DFT results

compound  symmetry  functional  result
SrNa$_2$Cl$_4$  #55  r2SCAN+rVV10  conventional cell volume (14 atoms) 363.9 Å³
GaInSSe  #156  r2SCAN+D3(BJ)-ATM  conventional cell volume 102.3 Å³; number of formula units Z 1
Cs4NiO4  C2/m  DFT-PBEsol  conventional cell volume (Z = 2) 404.7 Å³
GeSiO4  Cmmm  SevenNet-0+D3(BJ) (machine-learned potential)  conventional cell volume 104.6 Å³; number of atoms in the cell 12; volume per atom 8.720 Å³
AuInO  #67  MACE-MPA-0 (machine-learned potential)  conventional cell volume 258.8 Å³; number of atoms in the cell 12; volume per atom 21.56 Å³
ZrSeTe  #186  rev-vdW-DF2  conventional cell volume (Z = 2) 168.1 Å³
VAgO$_2$F$_2$  #11  DFT-r2SCAN  conventional cell volume 157.1 Å³; number of formula units Z 2
rock-salt NaBr  Fm-3m  DFT (LDA)  conventional cell volume 194.2 Å³; number of atoms in the cell 8
bcc Au  -  AM05  conventional cell volume 34.34 Å³; number of atoms in the cell 2; volume per atom 17.17 Å³
UO$_6$S  #12  r2SCAN+rVV10  conventional cell volume 454.1 Å³; number of atoms in the cell 32; volume per atom 14.19 Å³
Zn$_{10}$Ag$_6$Pd  #162  DFT-r2SCAN  conventional cell volume 265.2 Å³; number of atoms in the cell 17
Cu$_2$Ni$_3$Ba  #191  DFT-r2SCAN  conventional cell volume (Z = 1) 91.71 Å³
cubic NbN  -  optB88-vdW  conventional cell volume (8 atoms) 87.76 Å³
AlGaCuIr  #67  PET-OMat-S (machine-learned potential)  conventional cell volume (16 atoms) 220.5 Å³; volume per atom 13.78 Å³
Mn$_2$LuGe$_2$  #69  DFT-PBEsol  conventional cell volume (20 atoms) 312.3 Å³
YScN2  Imma  DFT-PBEsol  conventional cell volume (32 atoms) 409.1 Å³
ordered GeS$_{0.5}$Se$_{0.5}$  #11  rev-vdW-DF2  conventional cell volume (8 atoms) 178.5 Å³
PbSrCu$_2$Lu$_2$S$_6$  #38  MACE-MPA-0 (machine-learned potential)  conventional cell volume 507.8 Å³; number of atoms in the cell 24
K$_4$P$_2$O$_7$  #194  DFT-r2SCAN  conventional cell volume 451.1 Å³; number of formula units Z 2
NbTi$_2$O$_3$  #123  DFT-r2SCAN  conventional cell volume (6 atoms) 69.54 Å³; volume per atom 11.59 Å³
Al$_4$Ni$_8$Ti$_2$ScZr  #139  DFT-r2SCAN  conventional cell volume (32 atoms) 421.6 Å³; volume per atom 13.17 Å³
In$_2$Mg$_7$  #162  GAM  conventional cell volume 205.9 Å³; number of formula units Z 1
La$_2$Si$_6$O$_{15}$  #176  DFT-r2SCAN  conventional cell volume 635.7 Å³; number of atoms in the cell 46; volume per atom 13.82 Å³
B$_2$NP  #156  rev-vdW-DF2  conventional cell volume (Z = 3) 128.4 Å³